## Au$_2$O$_6$S (Pc)
r²SCAN results
electron effective mass along b: 2.6 m₀
electron effective mass at 20° from the normal to the bc plane: 4.9 m₀
electron m* at 15° relative to [10$\bar{1}$]: 15 m₀

## RuTmZn (Pnma)
r²SCAN results
calculated density: 10.38 g/cm^3
ΔE vs. competing phases: 75 meV per atom
total DOS at the Fermi energy: 0.51 per eV per atom

## Al$_{16}$Pd$_7$Sc$_6$ (Fm$\bar{3}$m)
r²SCAN results
vibrational Helmholtz energy A$_{vib}$ at 50 K: 40 meV per atom
vibrational Helmholtz energy A$_{vib}$ at 100 K: 38 meV per atom
vibrational Helmholtz energy A$_{vib}$ at 200 K: 24 meV per atom
vibrational Helmholtz energy A$_{vib}$ at 298 K: 0.0 meV per atom
vibrational Helmholtz energy A$_{vib}$ at 600 K: -115 meV per atom
vibrational Helmholtz energy A$_{vib}$ at 1000 K: -326 meV per atom

## F$_6$Li$_2$V (P4$_2$/mnm)
r²SCANh results
band gap calculated with the r2SCANh hybrid functional: 2.42 eV
difference between the direct and fundamental band gaps (r2SCANh): 0.03 eV